[r2SCAN] Li3V5O8 in R-3m: volume of the unit cell (hexagonal axes) = 428.2 Å³, number of atoms in the cell = 48, volume per atom = 8.920 Å³
[PET-OMat-S (machine-learned potential)] Ni₃Cu₃Sn₂ in Amm2: volume of the unit cell = 217.5 Å³, number of formula units Z = 2, volume per atom = 13.60 Å³
[MACE-MPA-0 (machine-learned potential)] HfZr3S8 in Cmmm (remark: doubtful: it relaxed to a cell whose proportions differ from the given one's by over 8%): unit-cell volume = 489.5 Å³, number of atoms in the cell = 24
[MS2] SrGe2 in P-3m1: volume of the unit cell (3 atoms) = 75.21 Å³, volume per atom = 25.07 Å³
[SCAN+rVV10] NaLiS in P4₂/mmc: cell volume V (Z = 2) = 116.2 Å³, volume per atom = 19.36 Å³
[PW91] SiO₂ in Fd-3m: volume of the conventional unit cell (24 atoms) = 423.2 Å³
[r2SCAN] β-LiGaO₂: unit cell volume = 171.5 Å³, number of atoms in the cell = 16, volume per atom = 10.72 Å³
[r2SCAN] KEu₂BiO in P4/mmm: conventional cell volume = 132.3 Å³, number of atoms in the cell = 5